Calculations on La2Pd4AgZn3 (space group P-4m2) with DFT-r2SCAN yield a volume of the conventional unit cell (10 atoms) of 196.0 Å³.